First-principles data

1. NaCl-type barium monosulfide: r2SCAN+rVV10 first-neighbor distance r(Ba–S) 3.20 angstrom
2. Bi2CuVO7 (P-1, triclinic): r2SCAN band gap pressure coefficient -0.6 meV/GPa, calculated derivative of the band gap with respect to ln V 0.04 eV, calculated direct band gap deformation potential ∂Eg,dir/∂ln V 0.55 eV, B 64.6 GPa
3. ZrGe2 (Cmcm), (010) surface, ending in Ge over Zr: r2SCAN perpendicular relaxation of the outermost germanium atoms away from the slab's central plane -0.14 angstrom
4. TlTi2Cl6 (C2/m, monoclinic): r2SCAN+U+rVV10 E_hull 25 meV per atom, crystallographic density Dx 3.41 g/cm^3, SOC-corrected formation energy -1.703 eV atom⁻¹
5. Zr2AlN (P63/mmc, hexagonal): r2SCAN crystallographic density Dx 5.66 g/cm^3, formation energy with respect to competing phases 51 meV per atom, cohesive energy 6.14 eV atom⁻¹, electronic DOS g(EF) 0.37 per eV per atom
6. LiCeIn2Br6 (P21/c, monoclinic): r2SCAN+U ΔHf -1.53 eV atom⁻¹
7. TaRuNiCu (Pmmm, orthorhombic): HISS θD from the mean sound velocity 414.8 K
8. PbFCl-type neodymium oxide chloride, Cl vacancy, defect formation energy minimized over growth conditions: r2SCAN with HSE06 band edges (remark: further charges may be stable) defect formation enthalpy with the Fermi energy at midgap -1.17 eV